Calculations on BaPt2Si2 (space group No. 15) with r2SCAN yield a minimum Pt–Si interatomic distance of 2.35 Å and a minimum Ba–Si interatomic distance of 3.34 Å.
With HSE06, we obtain for a random solid solution of CuBSe1.781S0.219 (space group No. 122) a calculated band gap with SOC of 2.36 eV and a calculated band gap bowing parameter of 0.50 eV.
Calculations on K2MgHgF6 (space group No. 225) with r2SCAN yield an electron effective mass for density of states calculations of 0.64 m_0, a Nc at room temperature of 1.3e+19 per cm³, an energy separation between the two lowest conduction bands of 4.95 eV, a hole mass of 5.9 m_0, a density of states effective mass of holes of 21 m_0 and a Nv at room temperature of 2.3e+21 per cm³.
With r2SCAN, we obtain for CsRb2F3 (space group Immm) an average Bader volume of Cs of 35.1 Å³, an average Bader volume of Rb of 26.8 Å³ and an average Bader volume of F of 18.3 Å³.
Calculations on Ni3Pd7 (space group No. 12) with r2SCAN yield a calculated energy band gap of 0.00 eV.
With r2SCAN+rVV10, we obtain for EuGdSe2 (space group No. 166) an unscreened Drude plasma energy of 4.05 eV, a minimum unscreened plasma energy over polarizations of 3.35 eV, a first (lowest) plasmon energy of 11.94 eV, a LSPR quality factor −ε′/ε″ (λ = 633 nm) of 0.29, a solar absorptance at zero transmittance of 58 % and a fraction of daylight transmitted by a 10-nm-thick film of 76 %.
Calculations on perovskite YScO3 (001) with a tetragonal Pb2ZrTiO6 (100) [perovskite (110)] overlayer with r2SCAN+rVV10 with HSE06 band edges yield a VBM of Pb2ZrTiO6 relative to YScO3 of 0.58 eV.
Calculations on the (11-20) surface of Ni2AuSn2 (space group P3m1) (6.4 Å film) with HSE12+SOC yield a calculated energy band gap of 0.00 eV.
With r2SCAN, we obtain for Sc2ZrRu3 (space group P-3m1) (remark: metallic, and in good metals electrons carry most of the heat) a B/G of 2.27, a longitudinal acoustic velocity of 5.74 km/s, a transverse acoustic velocity of 3.03 km/s, an average elastic wave velocity vm of 3.38 km/s, a θ_Debye of 395 K and an amorphous limit of the lattice thermal conductivity of 1.0 W/m·K.
Calculations on Hf2NiSi2 (space group No. 12) with r2SCAN yield a compression modulus of 176 GPa.
Calculations on Mg2MnO3 (space group No. 164) with r2SCAN+U yield a B/G of 1.55, a longitudinal acoustic velocity of 8.45 km/s, a transverse acoustic velocity of 4.98 km/s, an average elastic wave velocity vm of 5.51 km/s, a θ_Debye of 766 K and an amorphous limit of the lattice thermal conductivity of 2.2 W/m·K.
Calculations on the neutral Va_P defect (site 1 of 3) in Sr2CuNi3P4 (space group No. 115) (30-atom supercell, elemental reference states) with PET-OMat-S (machine-learned potential) yield a formation energy of 1.28 eV.
With r2SCAN, we obtain for ScPt6Sb (space group P4/mmm) an absolute value of the nuclear quadrupole coupling constant of antimony of 42.0 MHz and a highest NQR transition frequency for Sb of 12.6 MHz.
With LDA, we obtain for CaTiCl6 (space group R-3) an atomic volume of 22.8 A^3/atom.
Calculations on CuZr3N4 (space group No. 139) with PBEsol yield a lowest Γ-point phonon frequency excluding acoustic modes (imaginary reported as negative) of -77.07 1/cm.
Calculations on Ba2SnO2Se2 (space group No. 139) (temp. 300 K) with r2SCAN yield a lattice thermal conductivity along the a axis of 5.4 W/m·K, a lattice contribution to the b-axis thermal conductivity of 5.4 W/m·K and a c-axis lattice thermal conductivity of 1.5 W/m·K.